Simulation summary

With r2SCAN+rVV10, we obtain for Y2NiSnSe6 in P21/c a cell volume V (Z = 4) of 869.6 Å³.
Calculations on Xe in Im-3m, No. 229 with HSE06+D3 yield a cell volume V of 145.7 Å³, a number of atoms in the cell of 2 and a volume per atom of 72.84 Å³.
With DFT-PBEsol, we obtain for YAlGe in P-6m2 a cell volume V (Z = 1) of 60.35 Å³ and a volume per atom of 20.12 Å³.
Calculations on BaSrAu4Al2Sn2 in Imma, No. 74 with DFT-PBEsol yield a cell volume V (40 atoms) of 926.4 Å³.
Calculations on Y5Ti3N8 in R-3m, No. 166 with HISS yield a cell volume V (hexagonal axes) of 584.9 Å³, a number of formula units Z of 3 and a volume per atom of 12.18 Å³.
With DFT-r2SCAN, we obtain for TlBa4SbO8 in Cmmm a cell volume V of 481.9 Å³, a number of formula units Z of 2 and a volume per atom of 17.21 Å³.
With DFT-HSE06, we obtain for MgBeZn4Se2Te4 in Cm a cell volume V (Z = 2) of 631.0 Å³.
Calculations on HfZr2CrF12 in R-3m, No. 166 with PET-OMat-S (machine-learned potential) yield a cell volume V (hexagonal axes) of 880.9 Å³, a number of formula units Z of 3 and a volume per atom of 18.35 Å³.
With DFT-r2SCAN, we obtain for V2CoIr9 in P4/mmm, No. 123 a cell volume V of 165.0 Å³ and a number of formula units Z of 1.
With DFT-r2SCAN, we obtain for InY2Pd3 in P4/mmm, No. 123 a cell volume V of 120.9 Å³ and a number of atoms in the cell of 6.
With r2SCAN+D3(BJ), we obtain for HfZrS6 in Pm, No. 6 a cell volume V of 164.1 Å³, a number of formula units Z of 1 and a volume per atom of 20.51 Å³.
With rSCAN, we obtain for cubic BaTiO3 in Pm-3m, No. 221 a cell volume V of 63.97 Å³, a number of atoms in the cell of 5 and a volume per atom of 12.79 Å³.
With PET-OMat-S (machine-learned potential), we obtain for InScS3 in P63/mmc a cell volume V (10 atoms) of 236.2 Å³.
With PET-OMat-S (machine-learned potential), we obtain for TiNbCo4Al2 in R-3m, No. 166 a cell volume V (hexagonal axes, Z = 3) of 308.4 Å³ and a volume per atom of 12.85 Å³.
With DFT-r2SCAN, we obtain for CuZrP2 in P4/nmm, No. 129 a cell volume V of 120.6 Å³ and a number of atoms in the cell of 8.
Calculations on BaPt2Zn2 in I4/mmm, No. 139 with DFT-r2SCAN yield a cell volume V of 208.9 Å³, a number of atoms in the cell of 10 and a volume per atom of 20.89 Å³.
With DFT-HSE06, we obtain for Ag2Cu2O3 in I41/amd, No. 141 a cell volume V of 375.8 Å³ and a number of formula units Z of 4.
With DFT-PBEsol, we obtain for Ti3Cu4 in I4/mmm, No. 139 a cell volume V (14 atoms) of 188.5 Å³.
With PET-MAD-S 1.6 (machine-learned potential), we obtain for MgZr4N5 in Immm, No. 71 a cell volume V of 236.0 Å³, a number of atoms in the cell of 20 and a volume per atom of 11.80 Å³.
With PET-OMat-S+D3(BJ) (machine-learned potential), we obtain for Al3NO3 in R-3m a cell volume V (hexagonal axes) of 384.9 Å³ and a number of atoms in the cell of 42.
Calculations on TaRhCo4 in F-43m with DFT-HSE06 (remark: doubtful) yield a cell volume V of 307.2 Å³ and a number of formula units Z of 4.
Calculations on BaZnBe2O4 in P-62c, No. 190 with DFT-r2SCAN yield a cell volume V (Z = 2) of 193.8 Å³.
With PET-MAD-S 1.6+D3(BJ) (machine-learned potential), we obtain for WSSe in P-3m1, No. 164 a cell volume V of 115.9 Å³ and a number of formula units Z of 2.
Calculations on Mg6HgO7 in R-3m, No. 166 with DFT-r2SCAN yield a cell volume V (hexagonal axes) of 417.8 Å³ and a number of formula units Z of 3.